DFT results

With HISS, we obtain for TaVC2 (space group P4/mmm, #123) a calculated Eg of 0.00 eV.
With r²SCAN, we obtain for a neutral O vacancy (site 2 of 2) in Ca2ZnO3 (space group Immm) (30-atom cell, from the pure elements) a formation enthalpy of 5.73 eV.
With HSEsol, we obtain for BaMg2Si2(100) surface (space group I4/mmm, #139) (11.5 Å thick) (remark: doubtful: it includes the strain energy of another functional's geometry) a surface energy of 1.01 J/m².
Calculations on p-type conduction in tetragonal YOF with HSE06 + spin-orbit coupling yield a peak relaxation-time-normalized power factor at 300 K of 53 ×10¹⁰ W/(m K² s), a peak relaxation-time-normalized power factor at 600 K of 89 ×10¹⁰ W/(m K² s) and a peak relaxation-time-normalized power factor at 900 K of 110 ×10¹⁰ W/(m K² s).
Calculations on GaGeO3 (space group P-31m, #162) with HSE06 yield a HSE06 bulk modulus of 137.9 GPa, a HSE06 shear modulus G of 65 GPa and a HSE06 Young's modulus of 168 GPa.
Calculations on CoRu(100) surface (space group Pmma, #51) (CoRu-terminated, with CoRu beneath) with r²SCAN yield an E_vac − EF of 4.86 eV.
Calculations on HfTaW2Si2 (space group Fmm2, #42) with optB88-vdW yield an average DOS within approximately ±0.4 eV of the Fermi level of 0.679 states/eV per atom.
Calculations on CaMg4Te5 (space group I-4) with r²SCAN+rVV10 yield a crystal density of 3.65 g/cm^3, a signed distance to the hull of all other phases (positive above) of 78 meV/atom and a crystal binding energy relative to isolated atoms of 3.33 eV atom⁻¹.
Calculations on Ba4Al3Ge (space group Pmm2, #25) with r²SCAN yield a net spin moment of 0.00 μ_B/atom.
Calculations on a 2D slab of SnWMoS6 (space group Cm, #8) (thickness of 2 layers) with MACE-MPA-0+D3(BJ) (machine-learned potential) yield a cleavage energy of 0.46 J/m².
Calculations on Li3ClIBr (space group Cc, #9) with CAM-B3LYP yield a calculated Eg of 8.31 eV.
Calculations on an I-42d CdSnAs2(101)/P42/mnm SnO2(110) stack with r²SCAN+rVV10 with HSE06 band edges yield a valence band offset of CdSnAs2 with respect to SnO2 of 3.05 eV and a conduction band offset of CdSnAs2 with respect to SnO2 of 0.392 eV.
Calculations on ScHfZr2 (space group P4/mmm) with HSE06 yield a bulk elastic modulus of 83 GPa.
With r²SCAN, we obtain for La2CuN2 (space group I4/mmm, #139) a bulk elastic modulus of 111 GPa.
With r²SCAN+rVV10, we obtain for amorphous Sn52In20W18Zn10 oxide (remark: a learned potential made the glass) a harmonic lattice specific heat CV at 100 K of 0.161 kJ/(kg K), a harmonic lattice specific heat CV at 150 K of 0.232 kJ/(kg K), a harmonic lattice specific heat CV at 200 K of 0.287 kJ/(kg K), a harmonic lattice specific heat CV at 250 K of 0.329 kJ/(kg K), a harmonic lattice specific heat CV at 300 K of 0.359 kJ/(kg K) and a harmonic lattice specific heat CV at 400 K of 0.400 kJ/(kg K).
With MS2, we obtain for WRuNi2 (space group P4/mmm, #123) an average DOS within approximately ±0.2 eV of the Fermi level of 0.764 states/eV per atom and a mean Fermi velocity ⟨vF⟩ of 2.799 10⁵ m/s.
Calculations on electrons in AgReO4 (space group I41/a) with HSE06 + spin-orbit coupling yield a thermopower S with 1e+18 carriers/cm³ at 900 K of -713 μV/K, a thermopower S with 1e+19 carriers/cm³ at 900 K of -515 μV/K, a thermopower S with 1e+20 carriers/cm³ at 900 K of -318 μV/K and a thermopower S with 1e+21 carriers/cm³ at 900 K of -134 μV/K.
With r²SCAN+rVV10, we obtain for C13H18BrNO2 (space group P21, #4) an electron effective mass me* along the b direction of 6.8 m0 and an effective mass mn* for electrons 5° away from the a axis of 25 m0.
Calculations on R-3m Bi2Se3(0001) with a Fm-3m Cu(110) overlayer with r²SCAN+rVV10 yield a d_min (film–substrate) of 2.33 angstrom and an interfacial dipole shift of -0.124 eV.
With r²SCAN+rVV10, we obtain for Rb2PbCl4 (space group Pbam, #55) an E_above_hull of 18 meV/atom, a crystal binding energy relative to isolated atoms of 3.37 eV atom⁻¹, a crystal density of 3.72 g/cm^3 and a formation energy per atom including spin-orbit coupling of -1.892 eV atom⁻¹.
Calculations on amorphous SiO2/largely crystalline HfO2 with a mixed oxide layer of 50% Mg and 50% Sr with r²SCAN (remark: a learned potential made the glass) yield a threshold voltage shift of -0.717 V, an added thickness of 1.947 angstrom and an energy per cation relative to the crystalline oxide of -0.582 eV.
Calculations on TiVRuAl (space group F-43m, #216) with r²SCAN yield a volume-normalised absorption cross-section of a small spherical particle in water over 400–700 nm of 6.6 μm²/μm³ and a volume-normalised absorption cross-section of a small spherical particle in water over 700–1350 nm of 3.1 μm²/μm³.
Calculations on PbC2O4 (space group P-1) with r²SCAN+rVV10 yield an effective mass of electrons of 2.20 m0.
Calculations on SnP2O6F2 (space group P-3, #147) with r²SCAN and r²SCAN+rVV10 yield an optical dielectric constant of 2.44, a vibrational part of the static dielectric constant of 2.39, a RI of 1.56, a birefringence Δn of 0.085, a R (below Eg) of 0.048 and an electronic polarizability αe of 11.2 Å³ per formula unit.
With r²SCAN+U, we obtain for Ti15TaO32(100) surface (space group P-4m2, #115) (Ti4O8-terminated, with Ti4O8 and Ti4O8 beneath) an E_vac − EF of 4.15 eV.
With r²SCAN, we obtain for YAuIn2 (space group P4/mmm, #123) a minimum In–In interatomic distance of 3.16 angstrom and a first-neighbor distance r(Y–Au) of 3.16 angstrom.
Calculations on NiCu2Al3 (space group P4/mmm, #123) with r²SCAN yield a mean atomic volume of 12.5 Å³ per atom.
With r²SCAN+rVV10, we obtain for Fm-3m CrN(100) with a Pm-3m PrMg(110) overlayer a d_min (film–substrate) of 2.18 angstrom and an interfacial dipole shift of -0.51 eV.
Calculations on VNiPd14 (space group P4/mmm, #123) with r²SCAN + spin-orbit coupling yield a mL(V) with spins along the c direction of -0.006 μB, a mL(Ni) with spins along the c direction of 0.076 μB, a μ_orb of V (spins ∥ a) of 0.008 μB and a μ_orb of Ni (spins ∥ a) of 0.101 μB.
With r²SCAN's bands fitted to HSE06's (with spin-orbit coupling), we obtain for Na2AuP (space group C2/c) an electronic band gap used (HSE06 hybrid functional, spin-orbit effects included) of 0.98 eV.
Calculations on Fr3Pb2F7 (space group I4/mmm, #139) with HSE06 yield a calculated Eg of 4.23 eV.
With r²SCANh, we obtain for TiPoO4 (space group P2/c, #13) an optical dielectric constant of 6.64, a min. optical phonon freq. (Γ point) of 46 1/cm and a highest zone-centre phonon wavenumber with the longitudinal-optical (LO) correction of 747 1/cm.